La3Ir2Al4 in C2/m, no. 12 was studied in r2SCAN, where its mean Bader basin volume (La) equals 23.9 Å³, its mean Bader basin volume (Ir) equals 33.4 Å³ and its mean Bader basin volume (Al) equals 16.9 Å³.
Within r2SCAN, PdAg2Zn3 in Cmmm, no. 65 is found to have a mean Bader basin volume (Pd) of 17.5 Å³, a mean Bader basin volume (Ag) of 17.5 Å³ and a mean Bader basin volume (Zn) of 12.4 Å³.
Ti16C5N3 in Cm, no. 8 was studied in r2SCAN, where its mean Bader basin volume (Ti) equals 12.7 Å³, its mean Bader basin volume (C) equals 14.2 Å³ and its mean Bader basin volume (N) equals 11.7 Å³.
Within r2SCAN+rVV10, Pr7C3Br10 in P-1, no. 2 is found to have a mean Bader basin volume (Pr) of 21.5 Å³, a mean Bader basin volume (C) of 15.6 Å³ and a mean Bader basin volume (Br) of 38.2 Å³.
C10H10Ag3N3O12S2 in Pc, no. 7 was studied in r2SCAN+rVV10, where its mean Bader basin volume (Ag) equals 19.4 Å³, its mean Bader basin volume (C) equals 9.6 Å³, its mean Bader basin volume (O) equals 15.2 Å³, its mean Bader basin volume (N) equals 11.1 Å³, its mean Bader basin volume (H) equals 4.0 Å³ and its mean Bader basin volume (S) equals 5.0 Å³.
Within r2SCAN+rVV10, C4O4N4Cl2 in P2_1/c, no. 14 is found to have a mean Bader basin volume (C) of 7.7 Å³, a mean Bader basin volume (O) of 14.9 Å³, a mean Bader basin volume (N) of 10.2 Å³ and a mean Bader basin volume (Cl) of 28.5 Å³.
Co4As3S5 in R3, no. 146 was studied in r2SCAN, where its mean Bader basin volume (Co) equals 10.1 Å³, its mean Bader basin volume (As) equals 16.2 Å³ and its mean Bader basin volume (S) equals 16.4 Å³.
Within r2SCAN, LaMgCu2Al in I-4m2 is found to have a mean Bader basin volume (La) of 23.4 Å³, a mean Bader basin volume (Mg) of 6.9 Å³, a mean Bader basin volume (Cu) of 25.0 Å³ and a mean Bader basin volume (Al) of 18.6 Å³.
BaCa4 in I4/m, no. 87 was studied in r2SCAN, where its mean Bader basin volume (Ba) equals 44.1 Å³ and its mean Bader basin volume (Ca) equals 48.0 Å³.
Within r2SCAN, Sr3Ca2Pd2 in C2/m is found to have a mean Bader basin volume (Sr) of 28.1 Å³, a mean Bader basin volume (Ca) of 26.0 Å³ and a mean Bader basin volume (Pd) of 52.4 Å³.
Within r2SCAN+rVV10, Y6OsI10 in P-1 is found to have a mean Bader basin volume (Y) of 16.9 Å³, a mean Bader basin volume (Os) of 40.0 Å³ and a mean Bader basin volume (I) of 48.3 Å³.
C5H12Br3Cu2N in P-1 was studied in r2SCAN+rVV10, where its mean Bader basin volume (N) equals 10.1 Å³, its mean Bader basin volume (H) equals 6.1 Å³, its mean Bader basin volume (Cu) equals 14.7 Å³, its mean Bader basin volume (C) equals 8.3 Å³ and its mean Bader basin volume (Br) equals 33.9 Å³.
Within r2SCAN+rVV10, boron nitride (BN) in Fmm2, no. 42 is found to have a mean Bader basin volume (B) of 1.9 Å³ and a mean Bader basin volume (N) of 15.9 Å³.
Sr2O(CN2) in R-3m, no. 166 was studied in r2SCAN, where its mean Bader basin volume (Sr) equals 17.6 Å³, its mean Bader basin volume (C) equals 7.9 Å³, its mean Bader basin volume (O) equals 18.7 Å³ and its mean Bader basin volume (N) equals 19.8 Å³.
Within r2SCAN, LaCo2Ru in R-3m, no. 166 is found to have a mean Bader basin volume (La) of 23.1 Å³, a mean Bader basin volume (Co) of 15.1 Å³ and a mean Bader basin volume (Ru) of 22.5 Å³.
Pd2PtBi6 in P-31m, no. 162 was studied in r2SCAN+rVV10, where its mean Bader basin volume (Pd) equals 20.6 Å³, its mean Bader basin volume (Pt) equals 26.1 Å³ and its mean Bader basin volume (Bi) equals 28.7 Å³.
Within r2SCAN+rVV10, AuCl5 in Cmcm, no. 63 is found to have a mean Bader basin volume (Au) of 21.7 Å³ and a mean Bader basin volume (Cl) of 28.0 Å³.
Within r2SCAN, ScFeRh14 in P4/mmm, no. 123 is found to have a mean Bader basin volume (Sc) of 9.0 Å³, a mean Bader basin volume (Fe) of 10.3 Å³ and a mean Bader basin volume (Rh) of 14.6 Å³.
MgZn4Ge in F-43m was studied in r2SCAN, where its mean Bader basin volume (Mg) equals 6.7 Å³, its mean Bader basin volume (Zn) equals 17.1 Å³ and its mean Bader basin volume (Ge) equals 22.8 Å³.
Within r2SCAN+U, Cd2Fe2O7 in Fd-3m, no. 227 is found to have a mean Bader basin volume (Cd) of 13.4 Å³, a mean Bader basin volume (Fe) of 6.4 Å³ and a mean Bader basin volume (O) of 11.4 Å³.
Within r2SCAN, MgCuAu2 in P4/mmm, no. 123 is found to have a mean Bader basin volume (Mg) of 5.3 Å³, a mean Bader basin volume (Cu) of 12.9 Å³ and a mean Bader basin volume (Au) of 22.4 Å³.
SrMgPdCu in R3m was studied in r2SCAN, where its mean Bader basin volume (Sr) equals 21.9 Å³, its mean Bader basin volume (Mg) equals 8.4 Å³, its mean Bader basin volume (Pd) equals 35.2 Å³ and its mean Bader basin volume (Cu) equals 27.2 Å³.
Pd4Cu3Al2 in P-3m1, no. 164 was studied in r2SCAN, where its mean Bader basin volume (Pd) equals 18.2 Å³, its mean Bader basin volume (Cu) equals 11.8 Å³ and its mean Bader basin volume (Al) equals 6.2 Å³.
KAc2NbO6 in C2/m was studied in r2SCAN, where its mean Bader basin volume (K) equals 19.0 Å³, its mean Bader basin volume (Ac) equals 21.9 Å³, its mean Bader basin volume (Nb) equals 10.6 Å³ and its mean Bader basin volume (O) equals 16.0 Å³.